DFT results

[hybrid DFT (HSE06)] hexagonal BN in P6_3/mmc, Ar diffusing interstitially, q = 0: migration barrier (within the (0 0 1) plane) = 0.06 eV
[RPA+ on HSE06's orbitals] zinc blende ZnS, Ag diffusing interstitially, q = +1 (remark: this method missed its lab check): migration barrier (in all three dimensions) = 0.32 eV
[DFT (r2SCAN)] monoclinic HfO2, Fe diffusing interstitially, q = +3, unpaired electrons: 3 (remark: If the spin changes on the way, to 5 unpaired electrons, the barrier in r2SCAN could be as low as 3.09 eV; If the spin changes on the way, to 5 unpaired electrons, the barrier in HSE06 could be as low as 2.86 eV; this method missed its lab check): migration barrier (in all three dimensions) = 3.42 eV
[DFT (r2SCAN)] zinc blende ZnSe, H diffusing interstitially, q = -1 (remark: this method missed its lab check): migration barrier (in all three dimensions) = 1.11 eV